Calculated properties

monoclinic La$_{2}$SiO$_{5}$ was studied in r2SCAN, where its C46 equals 6.8 GPa.

Within r2SCAN, monoclinic Co$_{2}$Ni$_{2}$Ir (C2/m, no. 12) is found to have a C11 of 364 GPa, a C12 of 206 GPa, a C13 of 148 GPa, a C22 of 320 GPa, a C23 of 185 GPa and a C33 of 390 GPa.

Within r2SCAN+rVV10, triclinic C$_{12}$H$_{8}$O$_{3}$ (P$\bar{1}$, no. 2) is found to have a C45 of -3.8 GPa, a C46 of 2.1 GPa and a C56 of -6.0 GPa.

Within r2SCAN, Mg2MnGaN4 (Pmn21) is found to have a C44 of 80.2 GPa, a C55 of 68.5 GPa and a C66 of 47.5 GPa.

triclinic MgIn$_{3}$Bi (P$\bar{1}$, no. 2) was studied in r2SCAN+rVV10, where its C11 equals 53.9 GPa, its C12 equals 39.5 GPa, its C13 equals 29.4 GPa, its C22 equals 55.8 GPa, its C23 equals 37.1 GPa and its C33 equals 48.3 GPa.

tetragonal NbNi$_{2}$Zn (P4/mmm, no. 123) was studied in r2SCAN, where its C11 equals 267 GPa, its C12 equals 137 GPa, its C13 equals 160 GPa, its C33 equals 234 GPa, its C44 equals 122 GPa and its C66 equals 59.0 GPa.

cubic MgCoCr$_{4}$O$_{8}$ (F$\bar{4}$3m, no. 216) was studied in r2SCAN+U, where its C11 equals 265 GPa, its C12 equals 156 GPa and its C44 equals 96.0 GPa.

Within r2SCAN, triclinic V$_{5}$Mo$_{2}$Al$_{2}$ (P$\bar{1}$, no. 2) is found to have a C26 of 7.3 GPa and a C36 of 18.0 GPa.

monoclinic Ba$_{2}$GaSbAs (P2$_{1}$/m, no. 11) was studied in r2SCAN+rVV10, where its C11 equals 43.6 GPa, its C12 equals 14.2 GPa, its C13 equals 21.0 GPa, its C22 equals 39.0 GPa, its C23 equals 27.1 GPa and its C33 equals 56.7 GPa.

monoclinic Ba$_{2}$In$_{2}$Al (C2/m, no. 12) was studied in r2SCAN, where its C11 equals 41.1 GPa, its C12 equals 24.0 GPa, its C13 equals 13.2 GPa, its C22 equals 47.1 GPa, its C23 equals 19.4 GPa and its C33 equals 62.9 GPa.

Ag2NiTi2S6 (P-31m) was studied in r2SCAN, where its C11 equals 128 GPa, its C12 equals 54.7 GPa, its C13 equals 41.5 GPa, its C33 equals 99.1 GPa, its C44 equals 7.0 GPa and its C15 equals -3.5 GPa.

monoclinic AgCoF$_{5}$ (C2/c, no. 15) was studied in r2SCAN+U, where its C46 equals -5.8 GPa.

VFe2AlB4 (Pmmm) was studied in r2SCAN, where its C11 equals 429 GPa, its C12 equals 135 GPa, its C13 equals 104 GPa, its C22 equals 554 GPa, its C23 equals 120 GPa and its C33 equals 490 GPa.

tetragonal MgFeRh$_{2}$C (P4/mmm, no. 123) was studied in r2SCAN, where its C11 equals 368 GPa, its C12 equals 131 GPa, its C13 equals 106 GPa, its C33 equals 297 GPa, its C44 equals 58.6 GPa and its C66 equals 97.0 GPa.

monoclinic Li$_{2}$B$_{2}$O$_{4}$(OH)$_{4}$ (P2$_{1}$/c, no. 14) was studied in r2SCAN+rVV10, where its C44 equals 39.0 GPa, its C55 equals 10.5 GPa, its C66 equals 17.2 GPa, its C15 equals -3.9 GPa, its C25 equals -2.1 GPa and its C35 equals -13.9 GPa.

Within r2SCAN, tetragonal BaB$_{2}$C$_{2}$ (I4/mcm, no. 140) is found to have a C11 of 312 GPa, a C12 of 174 GPa, a C13 of 24.5 GPa, a C33 of 178 GPa, a C44 of 54.6 GPa and a C66 of 181 GPa.